Simulation summary

[r2SCAN + spin-orbit coupling] triclinic K₄HfS₄ (P1̄, triclinic): energy separation of the spin-split valence bands = 0.00 meV, valence-band spin-splitting constant = 0.00 eV Å, conduction-electron spin splitting = 0.00 meV, linear spin-splitting coefficient of the conduction band = 0.00 eV Å
[r2SCAN + spin-orbit coupling] orthorhombic Sr₃As₂ (Pnma, orthorhombic): energy separation of the spin-split valence bands = 0.00 meV, valence-band spin-splitting constant = 0.00 eV Å, conduction-electron spin splitting = 0.00 meV, linear spin-splitting coefficient of the conduction band = 0.00 eV Å
[r2SCAN + spin-orbit coupling] trigonal NaPtNpO₆ (P3̄1c, trigonal): energy separation of the spin-split valence bands = 0.00 meV, valence-band spin-splitting constant = 0.00 eV Å, conduction-electron spin splitting = 0.00 meV, linear spin-splitting coefficient of the conduction band = 0.00 eV Å
[r2SCAN + spin-orbit coupling] hexagonal RbClF₂ (P6₃/mmc, hexagonal): energy separation of the spin-split valence bands = 0.00 meV, valence-band spin-splitting constant = 0.00 eV Å, conduction-electron spin splitting = 0.00 meV, linear spin-splitting coefficient of the conduction band = 0.00 eV Å